Computed values

crystal & symmetry & method & remark & energy of mixing from Sr2CaSbBr3 and Sr2CaSbCl3 in the P4/mmm structure [meV/atom] \\
\hline
Sr2CaSbBr2Cl & P4/mmm, No. 123 & GGA-PBEsol & doubtful: the cell and its end members may not have kept one structure & 1.454 \\